Calculated properties

compound  symmetry  case  functional  E_f [eV per atom]
Cu2ZnGe0.25Sn0.75S4  I-42m, no. 121  randomly substituted solid solution  r2SCAN  -0.57